compound & symmetry & method & colour parameter L* & CIELAB a* (+ red, − green) & CIELAB b* & C*$_{ab}$ \\
\hline
PdCu$_2$Ga$_3$ & Pmc2$_1$ & r²SCAN & 83 & 1 & 0.00 & 1 \\
LiSrMgSn$_2$ & I-4m2 & r²SCAN & 76 & -6 & 9 & 11 \\
Mg4NiGa3 & Pmm2 & r²SCAN & 84 & 3 & -3 & 4 \\
Sc3NiAl3Sn2 & P-62m & r²SCAN & 74 & 1 & -1 & 2 \\
Ti$_6$OS$_2$ & C2/m & r²SCAN & 80 & 0.00 & 1 & 1 \\
Sc4NS2 & Cmmm & r²SCAN & 71 & 3 & 6 & 6 \\
La$_2$NiPdGe$_2$ & P-6m2 & r²SCAN & 71 & 7 & 5 & 8 \\
PdPtTe3 & R-3m & r2SCAN+rVV10 & 86 & -2 & 7 & 7 \\
ScZrAg & C2/m & r²SCAN & 81 & 1 & 1 & 2 \\
CaCu$_8$As$_4$ & I4/m & r²SCAN & 74 & -2 & 1 & 2 \\
NbCuGaAl & Pmmm & r²SCAN & 73 & 0.00 & 1 & 1 \\
PtTeS & P3m1 & r2SCAN+rVV10 & 80 & -1 & -4 & 4 \\
Nb$_7$P$_4$ & C2/m & r²SCAN & 79 & 0.00 & 2 & 2 \\
Mg$_5$Ag$_2$Ga$_5$ & C2/m & r²SCAN & 88 & 0.00 & -1 & 1 \\
NiRhPtZn & I-4m2 & r²SCAN & 84 & -2 & 6 & 6 \\
HoRu2Ge2 & I4/mmm & r²SCAN & 72 & 1 & 3 & 4 \\
La3Au4Ge4 & Immm & r²SCAN & 75 & 1 & 2 & 2 \\
SrNi2Ir & Pmmn & r²SCAN & 78 & 1 & 2 & 2 \\
TaRuRh$_2$ & P4/mmm & r²SCAN & 82 & -1 & -2 & 2 \\
NbVW & Imma & r²SCAN & 83 & 0.00 & 0.00 & 0.00 \\
Sr$_8$Pt$_2$In & C2/m & r²SCAN & 77 & 0.00 & 9 & 9 \\
Y4AlS3 & Cmmm & r²SCAN & 70 & 3 & 5 & 6 \\
Nb5Rh6Pd & Immm & r²SCAN & 83 & 0.00 & 1 & 1 \\
Ta$_5$Mo$_4$Pd & P4/mmm & r²SCAN & 80 & 2 & 5 & 5 \\